Task: estimate the r2SCAN meta-GGA result for cubic Rh$_2$NiSi [Fm$\bar{3}$m].
Answer: NN Rh–Ni separation 2.53 angstrom and NN Rh–Si separation 2.53 angstrom

Q: What does GGA-PBEsol give for trigonal barium zincate (BaZnO$_2$) [P3$_1$21] (-2% [1$\bar{1}$00] uniaxial strain)?
A: The computed smallest direct gap is 2.401 eV.

Q: What does r2SCAN meta-GGA give for tetragonal Ti$_2$TaIr [P4/mmm]?
A: The crystal density is 12.12 g/cc, the average distance from each atom to its closest neighbor is 2.727 angstrom, the lattice constant a is 3.099 angstrom, the cell length c is 6.693 angstrom and the shortest interatomic distance involving Ir is 2.696 angstrom.

Task: estimate the r2SCAN meta-GGA result for rhombohedral magnesium cyanamide (MgCN$_2$) [R$\bar{3}$m].
Answer: electric field gradient V$_{zz}$ at N 1.97 ×10²¹ V/m², asymmetry parameter of the electric field gradient at N 0.00, magnitude of C$_Q$(N) 0.974 MHz and highest pure quadrupole resonance frequency of nitrogen 0.730 MHz

Q: What does GGA-PBEsol give for Ti2N [P-3m1] (+1.2% shear strain between [11-20] and [1-100])?
A: The lowest ω$_{opt}$(Γ) (< 0 if imaginary) is 194.5 cm-1.

Q: What does HSEsol give for Mg3Cd4Zn8SnSe16 [P-4m2]?
A: The computed band gap E$_g$ is 0.7 eV.

Task: estimate the r2SCAN+SOC result for monoclinic K$_3$La(AsO$_4$)$_2$ [P2$_1$].
Answer: spin splitting of the valence band 1 meV and conduction-band spin splitting 0.00 meV

Q: What does r2SCAN+rVV10 give for Pr3RuI3 [P21/m]?
A: The Pr-5d N(E$_F$) per eV per Pr atom is 0.18, the Ru-4d N(E$_F$) per eV per Ru atom is 0.032 and the I-5p N(E$_F$) per eV per I atom is 0.015.

Q: What does r2SCAN meta-GGA give for tetragonal LaHf$_2$Pd$_9$ [P4/mmm]?
A: The shear elastic modulus is 73.5 GPa, the modulus of elasticity in tension is 191 GPa, the Poisson coefficient is 0.30, the crystal density is 12.1 g/cc, the K is 161 GPa and the universal elastic anisotropy index is 0.10.

Q: What does PBEsol+D3(BJ) give for rhombohedral In$_6$BAs$_7$ [R3m] (remark: doubtful: it includes the strain energy of another functional's geometry)?
A: The E$_f$ is 0.0 eV per atom.

Task: estimate the r2SCAN, of the electrons alone, at long wavelengths result for Ge4Si5O18 [C2].
Answer: double refraction 0.016 and refraction index 1.613

Task: estimate the r2SCAN meta-GGA result for Li4CeNp3S8 [R-3m].
Answer: E$_f$ -1.9 eV per atom

Q: What does r2SCAN+U give for TlInNpCl6 [P42nm]?
A: The avg. Bader vol. (Tl) is 33.6 Å³, the avg. Bader vol. (In) is 32.0 Å³, the avg. Bader vol. (Np) is 18.6 Å³ and the avg. Bader vol. (Cl) is 35.4 Å³.

Task: estimate the PET-OMat-S (machine-learned potential) result for tetragonal ScSbS [P4/nmm].
Answer: lowest ω$_{opt}$(Γ) (< 0 if imaginary) 51.59 cm-1

Task: estimate the r2SCAN meta-GGA result for trigonal Ta$_4$W$_5$ [P$\bar{3}$m1].
Answer: lattice constant a 4.551 angstrom, cell length c 8.366 angstrom, crystal density 18.18 g/cc, average distance from each atom to its closest neighbor 2.739 angstrom and minimum atomic pair distance r$_{min}$ 2.700 angstrom

Q: What does r2SCAN meta-GGA give for tetragonal YbNi$_2$Ge$_2$ [I4/mmm]?
A: The NN Ni–Ge separation is 2.33 angstrom and the NN Yb–Ge separation is 3.11 angstrom.

Q: What does r2SCAN meta-GGA give for orthorhombic Fr$_2$BeH$_4$ [Pnma]?
A: The distance to the convex hull is 0.0 meV/atom, the crystal density is 5.27 g/cc and the formation energy with SOC is -0.334 eV per atom.

Q: What does r2SCAN meta-GGA give for tetragonal Ca$_2$Pd$_4$AgGa$_3$ [P$\bar{4}$m2]?
A: The V/N is 19 Å³/atom.

Q: What does HSE06 hybrid DFT give for Y on Ba's site in BaGaF5 [P212121]?
A: The (+/−) defect level above the top of the valence band is 7.03 eV and the (+/−) defect level below the bottom of the conduction band is 1.51 eV.

Q: What does r2SCAN meta-GGA give for trigonal Na$_2$CmF$_6$ [P$\bar{3}$]?
A: The in-plane electron effective mass m*$_{ab}$ is 7.2 mₑ and the c-axis electron effective mass is 11 mₑ.

Task: estimate the r2SCAN+U+rVV10 result for monoclinic CrBr$_2$Cl [C2/m].
Answer: net magnetization 0.8 μ_B/atom

Task: estimate the r2SCAN+rVV10 with HSE06 band edges result for Se on Ga's site in Ga2TeSe2 [I41md] (in the growth that favours it most) (remark: further charges may be stable).
Answer: defect formation energy E^f for a mid-gap Fermi level 1.97 eV

Task: estimate the r2SCAN meta-GGA result for ZrScRh10 [C2/m] (-2.25% uniaxial strain along [100]).
Answer: lowest ω$_{opt}$(Γ) (< 0 if imaginary) 87.84 cm-1

Task: estimate the r2SCAN meta-GGA result for cubic PdPtAgSb [F$\bar{4}$3m].
Answer: ε$_1$ at 633 nm 3.0 and imaginary part of the dielectric function at 633 nm 8.1

Q: What does r2SCAN meta-GGA give for orthorhombic MgTe$_2$O$_5$ [Pbcn] (temperature: 600 K)?
A: The lattice thermal conductivity along the a axis is 1.7 W/m-K, the lattice thermal conductivity along [010] is 1.6 W/m-K and the κ$_{ph}$ ∥ c is 1.5 W/m-K.

Task: estimate the r2SCAN meta-GGA result for tetragonal BaPd$_2$SnSb [P4/nmm].
Answer: ε$_1$ at 633 nm -5.8 and imaginary part of the dielectric function at 633 nm 11

Q: What does r2SCAN meta-GGA give for cubic FrEuF$_3$ [Pm$\bar{3}$m]?
A: The Eu-5d N(E$_F$) per eV per Eu atom is 0.001, the Eu-4f N(E$_F$) per eV per Eu atom is 1.14 and the F-2p N(E$_F$) per eV per F atom is 0.005.

Q: What does HSEsol give for monoclinic Sr$_4$Nb$_2$O$_9$ [P2$_1$/c]?
A: The computed smallest direct gap is 4.80 eV, the computed band-gap energy (incl. SOC) is 4.79 eV, the crystal density is 5.39 g/cc and the formation energy with respect to competing phases is 6 meV/atom.

Task: estimate the r2SCAN+SOC result for orthorhombic CaPt$_3$O$_6$ [Cmmm] (remark: The undoped crystal's own electrons and holes change the coefficient by 10 μV/K or more up to 10¹⁸ per cm³ at 300 K, up to 10²⁰ at 600 K and up to 10²⁰ at 900 K, and the second set's often at heavier doping and lower temperature too. Those values hang on the gap, and on giving electrons and holes the same relaxation time. r2SCAN usually makes a gap too narrow. HSE06 gives these bands a gap of 1.02 eV).
Answer: thermoelectric power of the undoped crystal at 300 K 343 μV/K, thermoelectric power of the undoped crystal at 600 K 208 μV/K and thermoelectric power of the undoped crystal at 900 K 150 μV/K

Q: What does r2SCAN+rVV10 give for B2 TmTl(110) on a hexagonal HfB$_2$(10$\bar{1}$1) substrate?
A: The ideal work of separation is 2.66 J m-2, the closest atomic contact across the interface is 2.54 angstrom and the interfacial contact potential is -0.38 eV.

Q: What does r2SCAN meta-GGA give for orthorhombic Ca$_2$Cu$_2$Ga [Immm]?
A: The mean atoms-in-molecules (AIM) charge on Ca is 1.32 e, the mean atoms-in-molecules (AIM) charge on Cu is -0.84 e and the mean atoms-in-molecules (AIM) charge on Ga is -0.96 e.

Task: estimate the r2SCAN+rVV10 result for monoclinic Ba$_2$GaSbO [P2$_1$/m] (temperature: 300 K).
Answer: 50% thermal conductivity accumulation frequency 38 cm-1 and 90% thermal conductivity accumulation frequency 94 cm-1